CuAl2-type Ta2Ni, Ag(Ni), sublattice concentration 1/8 by rMS-RPBEl (remark: doubtful: it includes the strain energy of another functional's geometry) → substitution energy 2.31 eV
hafnon (HfSiO4), (Si(Hf) + V(Hf)) complex by PBE0 (remark: Si_Hf–v_Hf(-4) may not be converged; v_Hf(-4) may not be converged) → binding energy (positive if they attract) (Si_Hf(0) + v_Hf(-4) → Si_Hf–v_Hf(-4)) 3.29 eV